Simulation summary

Cu3In in P63/mmc, start: r²SCAN by G0W0 from r²SCAN => lifetime of electrons at 2 eV by G0W0 13.5 fs, inelastic mean free path of electrons at 2 eV by G0W0 16.1 nm, lifetime of holes at 2 eV by G0W0 18.8 fs, inelastic mean free path of holes at 2 eV by G0W0 3.8 nm, inelastic mean free path of electrons at 5 eV by G0W0 4.5 nm
Ti4AlC3 in P63/mmc by HSE06 => calculated band gap 0.00 eV
monoclinic Na2Hf3O6(O2) in P21/m, #11 by r²SCAN0 => energy of formation -2.97 eV/atom
tetragonal BaZrN2(001) on top of TiO2(100) (P42/mnm) by r²SCAN+rVV10 => work of separation 0.694 J/m², shortest distance across 2.82 Å, interface dipole -2.76 eV
tetragonal CuGa3P2Se2 in P-4m2, #115 by WC (remark: doubtful: it includes the strain energy of another functional's geometry) => energy of formation -0.42 eV/atom
HfMnGe in P-62m, (0001) surface, ending in Hf3Ge over Mn3Ge2 and, on the other side, ending in Mn3Ge2 over Hf3Ge by r²SCAN => mean surface energy 2.12 J/m², mean tensile surface stress averaged over directions 1.7 N/m
trigonal Sc3Zr6C8 in P-3m1, #164 by r²SCAN => volume 13.9 Å³/atom
LaAsTe in Pnma, neutral Te vacancy by r²SCAN => change of the net moment by a vacancy 0.00 μB
monoclinic AgMgInS3 in Cm, #8 by r²SCAN+rVV10 => volume 23.6 Å³/atom
monoclinic Ca2Pd3Bi2 in C2/m, #12 by r²SCAN => quadrupole coupling size (Bi) 319 MHz, highest NQR line (Bi) 50.1 MHz
CuScSb2S5 in Cmc21, Sc on Sb's site, site 4a at 0 0.35 0.78 by HSE06 (remark: further charges may be stable) => transition level above valence band (0/-2) 1.54 eV, transition level below conduction band (0/-2) 0.04 eV
MgIn2SnO6 in Ibca by HSE06 => calculated least direct gap 3.19 eV, density 6.34 g/cm³, energy above competing phases 13 meV/atom
trigonal Bi2Te2ICl in P3m1, #156 by r²SCAN-L => mean electron mass 0.27 m_e
orthorhombic Ca3ZnO4 in Pmn21, #31 by r²SCAN => gap slope with pressure 17.5 meV/GPa, calculated gap slope with log volume -1.66 eV, calculated least direct gap slope with log volume -4.00 eV, hydrostatic bulk modulus 94.7 GPa
Ag2AlBS4 in I-4, +0.75% biaxial strain in the (001) plane by GGA-PBEsol => lowest optical phonon at the zone centre (negative if imaginary) 34.46 cm⁻¹, mean electronic relative permittivity 7.027, long-wavelength refractive index (mean over directions) 2.651, birefringence (extraordinary less ordinary index) -0.116
monoclinic Sc3Te2S2 in C2/m, #12 by r²SCAN => absorption of a small sphere in water (400 to 700 nm) 11 μm²/μm³, absorption of a small sphere in water (700 to 1350 nm) 8.2 μm²/μm³
hexagonal ZrS2 (zirconium disulphide) in P63mc, #186, -4.5% biaxial strain in the (0001) plane, other dimensions held by r²SCAN+D3(BJ) => energy relative to the unstrained cell 55.16 meV/atom, mean in-plane stress, positive in tension -9.258 GPa
orthorhombic YRh4Ge2 in Pnma, #62 by r²SCAN => mean Bader basin volume (Y) 13.4 Å³, mean Bader basin volume (Rh) 17.3 Å³, mean Bader basin volume (Ge) 13.1 Å³
orthorhombic Y2O2(CO3) (yttrium dioxycarbonate) in Cmcm, #63 by r²SCAN => energy of formation -3.06 eV/atom
cubic Ca8Pd in Fm-3m, #225 by LDA (remark: without LO-TO splitting) => top optical phonon 223 cm-1
hexagonal Sc2O2Te in P63/mmc, #194 by r²SCAN => states at the Fermi level 0.017 per eV per atom
orthorhombic Ce3Ni2Ga2 in Pbcm, #57 by r²SCAN => site moments (Ni) -0.05 μB
Cd0.0625Mg0.9375Se/InAs on InAs(110) by HSE06 + spin-orbit coupling (remark: this method failed a lab check: barrier for electrons) => electron barrier from the first layer into the second -1.15 eV
tetragonal Sc2HfGa in P4/mmm, #123 by r²SCAN => density of states within about 0.2 eV of the Fermi level 0.877 states/eV per atom, mean Fermi velocity 3.028 10⁵ m/s, Drude plasma energy (mean over directions) 3.850 eV, Drude plasma energy (in the basal plane) 4.297 eV, Drude plasma energy (along c) 2.748 eV, resistivity times mean free path, ρλ (mean over directions) 13.09 10⁻¹⁶ Ω m²